At the PET-OMat-S (machine-learned potential) level, aluminium diboride (P6/mmm) shows a cell volume V of 25.68 Å³ and a number of formula units Z of 1.
At the r2SCAN level, MgPtAu (Cmcm) shows a cell volume V of 197.4 Å³ and a number of formula units Z of 4.